First-principles data

| Compound | Space group | Theory | Result |
|---|---|---|---|
| MgPt9Al2 | P4/mmm | r2SCAN | volume of the conventional unit cell 178.3 Å³; number of formula units Z 1; volume per atom 14.86 Å³ |
| ZnIn3SbTe4 | P1, No. 1 | PET-OMat-S+D3(BJ) (machine-learned potential) | volume of the conventional unit cell 301.2 Å³; number of atoms in the cell 9; volume per atom 33.47 Å³ |
| Sr2CdO3 | Immm | TM | volume of the conventional unit cell (Z = 2) 189.4 Å³ |
| Li5AgO3 | R-3m | PBE | volume of the conventional unit cell (hexagonal axes, Z = 6) 543.8 Å³; volume per atom 10.07 Å³ |
| Cu5ZnAl2 | I4/mmm, No. 139 | r2SCAN | volume of the conventional unit cell 197.9 Å³; number of atoms in the cell 16 |
| KAgBr2 | P-3m1, No. 164 | r2SCAN | volume of the conventional unit cell 117.3 Å³; number of formula units Z 1 |
| Cs3LiPb4 | Cmcm, No. 63 | r2SCAN | volume of the conventional unit cell (32 atoms) 1596 Å³; volume per atom 49.86 Å³ |
| Ag2CuCdCl6 | P1 | r2SCAN+U | volume of the conventional unit cell (10 atoms) 226.5 Å³ |
| Ni2Pd6Au3 | P-1, No. 2 | r2SCAN | volume of the conventional unit cell 165.7 Å³; number of atoms in the cell 11; volume per atom 15.06 Å³ |
| Tl5Se2Br | I4/mcm, No. 140 | r2SCAN+rVV10 | volume of the conventional unit cell (32 atoms) 960.6 Å³; volume per atom 30.02 Å³ |
| Ca4Yb | P63/mmc | r2SCAN+rVV10 | volume of the conventional unit cell 413.7 Å³; number of atoms in the cell 10; volume per atom 41.37 Å³ |
| anti-K2NiF4-type Ca4As2O | - | LDA | volume of the conventional unit cell (Z = 2) 301.7 Å³ |
| Hf4Rh5In | P4/mmm, No. 123 | r2SCAN | volume of the conventional unit cell 171.1 Å³; number of atoms in the cell 10 |
| Nb2Te | P-3m1, No. 164 | PET-OMat-S (machine-learned potential) | volume of the conventional unit cell (Z = 3) 184.9 Å³ |
| Nb8Mo | I4/mmm, No. 139 | PET-MAD-S 1.6 (machine-learned potential) | volume of the conventional unit cell 323.4 Å³; number of atoms in the cell 18; volume per atom 17.97 Å³ |
| InAl4AsSb4 | R3m, No. 160 | BEEF-vdW | volume of the conventional unit cell (hexagonal axes, 30 atoms) 911.1 Å³; volume per atom 30.37 Å³ |
| PrPt | Pnma, No. 62 | PBE | volume of the conventional unit cell 199.0 Å³; number of formula units Z 4 |
| B5O3N3 | Ama2 | r2SCAN | volume of the conventional unit cell 432.5 Å³; number of atoms in the cell 44 |
| antifluorite Be2C | - | r2SCAN-L | volume of the conventional unit cell (Z = 4) 80.76 Å³ |
| Ti2Ga5Ge | P42/nnm | r2SCAN | volume of the conventional unit cell (Z = 2) 247.0 Å³ |
| hexagonal MnCoGe | P63/mmc, No. 194 | HSE06 | volume of the conventional unit cell (Z = 2) 79.77 Å³ |
| La3SiN | Pnma, No. 62 | r2SCAN | volume of the conventional unit cell (Z = 4) 505.4 Å³ |
| MgCdGe2P4 | I-4, No. 82 | r2SCAN | volume of the conventional unit cell (16 atoms) 355.3 Å³ |
| In3GaSb2As2 | P3m1, No. 156 | MACE-MPA-0 (machine-learned potential) | volume of the conventional unit cell (8 atoms) 252.3 Å³ |